DFT results

[r²SCAN+U] KCo(SO4)2 in P-1: energy above hull (E_hull) = 8 meV atom⁻¹, crystal density = 3.03 g/cm3
[r²SCAN+rVV10] SrZnAsCl in R-3m: energy above hull (E_hull) = 50 meV atom⁻¹, cohesive energy Ec = 3.56 eV per atom, crystal density = 4.37 g/cm3
[DFT-r2SCAN] ZnGaON in Pmc21: energy above hull (E_hull) = 76 meV atom⁻¹, cohesive energy Ec = 4.06 eV per atom, crystal density = 5.86 g/cm3
[DFT-r2SCAN] HgIrF6 in R-3: energy above hull (E_hull) = 0.0 meV atom⁻¹, cohesive energy Ec = 3.25 eV per atom, crystal density = 7.36 g/cm3, formation energy with SOC = -1.666 eV per atom
[r²SCAN+rVV10] YMnInTe3 in Pnma: energy above hull (E_hull) = 31 meV atom⁻¹, cohesive energy Ec = 3.93 eV per atom, crystal density = 5.65 g/cm3, formation energy with SOC = -0.924 eV per atom
[DFT-r2SCAN] AgCuAl2O4 in P-6m2: energy above hull (E_hull) = 27 meV atom⁻¹, cohesive energy Ec = 5.40 eV per atom, crystal density = 5.74 g/cm3
[DFT-r2SCAN] MgGeB2O6 in C2/c: energy above hull (E_hull) = 88 meV atom⁻¹, cohesive energy Ec = 5.89 eV per atom, crystal density = 4.09 g/cm3
[r²SCAN+U] BaMn2F6 in P-31m: energy above hull (E_hull) = 26 meV atom⁻¹, crystal density = 3.99 g/cm3
[DFT-r2SCAN] La2GaN3 in C2/c: energy above hull (E_hull) = 0.0 meV atom⁻¹, cohesive energy Ec = 5.44 eV per atom, crystal density = 6.92 g/cm3; vs measured: La2GaN3 (phase not stated): density 6.97 g/cm³ (167 K, calculated from X-ray cell)
[r²SCAN+rVV10] SeF4 in P212121: energy above hull (E_hull) = 0.0 meV atom⁻¹, cohesive energy Ec = 3.08 eV per atom, crystal density = 3.54 g/cm3
[DFT-r2SCAN] Ag2InBSe4 in I-4: energy above hull (E_hull) = 32 meV atom⁻¹, cohesive energy Ec = 3.38 eV per atom, crystal density = 5.81 g/cm3
[r²SCAN+U] ZnCrP2O7 in P-1: energy above hull (E_hull) = 40 meV atom⁻¹, crystal density = 3.77 g/cm3